First-principles data

| Formula | Space group | System | Theory | Result |
|---|---|---|---|---|
| sodium erbium fluoride | I4₁/amd, No. 141 | - | r²SCAN | bulk modulus 82 GPa |
| Ba2WN3 | P-1 | at 300 K | r²SCAN | lattice thermal conductivity within one 100 nm grain (a) 1.7 W/(m K); lattice thermal conductivity within one 100 nm grain (b) 1.8 W/(m K); lattice thermal conductivity within one 100 nm grain (c) 2.1 W/(m K) |
| ScCu₁₂ | I4/mmm, No. 139 | - | r²SCAN | interband ε2 (0.5 eV) 155; interband ε2 (0.75 eV) 63; interband ε2 (1 eV) 34; interband ε2 (1.25 eV) 19; interband ε2 (1.5 eV) 13; interband ε2 (2 eV) 13 |
| Bi₇Sb | Cm, No. 8 | - | r²SCAN+rVV10 | energy of formation 0.00 eV/atom |